| compound | functional | open-circuit photovoltage [V] |
|---|---|---|
| mercury in a 1000 nm film of Ga20In16N36 with a doping density of 3×10^16 cm^-3 | VASP (PBE+U) | 1.41 |